| Compound | Symmetry | Method | Remark | Magnetic moment [μB per formula unit] |
|---|---|---|---|---|
| Cu2CeO3 | P63cm | r²SCAN | - | 0.00 |
| MoNi7 | Fm-3m | TM | - | 1.88 |
| Pb5Au2Tb | Amm2 | r²SCAN | 4f moments left out | 0.00 |
| Ba2IrO4 | I4/mmm | r²SCAN | the magnetic order is undecided | 0.86 |
| Sn2Ni3Mn2 | P-4m2 | r²SCAN | - | 8.34 |
| AlRbAs2 | Fmmm | r2SCAN+rVV10 | - | 0.00 |
| FeVScSi2 | C2/m | r²SCAN | - | 0.00 |
| AlSrSi | P-6m2 | r2SCAN+rVV10 | - | 0.00 |